First-principles data

crystal & space group & functional & result \\
\hline
TiV5S6 & P-31m & vdW-DF2 & unit-cell volume (Z = 1) 179.8 Å³; volume per atom 14.98 Å³ \\
Ba2NiPtO6 & P-3m1 & r2SCAN+U & cell volume 143.1 Å³; number of atoms in the cell 10; volume per atom 14.31 Å³ \\
Hg3As2Cl2 & P-1 & rVV10 & cell volume V 207.3 Å³; number of atoms in the cell 7 \\
GaAsBr & P-3m1 & r2SCAN+rVV10 & unit cell volume (Z = 2) 163.3 Å³ \\
TiRh2Cu & P4/mmm & r2SCAN+rVV10 & unit cell volume (Z = 1) 53.20 Å³; volume per atom 13.30 Å³ \\
ReTc3O & P-3m1 & r2SCAN & volume of the unit cell (Z = 2) 135.0 Å³; volume per atom 13.50 Å³ \\
MgZn7S4Se4 & P3m1 & r2SCAN & conventional cell volume 344.2 Å³; number of formula units Z 1; volume per atom 21.51 Å³ \\
LaAgZn2 & F-43m & r2SCAN & cell volume V (16 atoms) 337.1 Å³; volume per atom 21.07 Å³ \\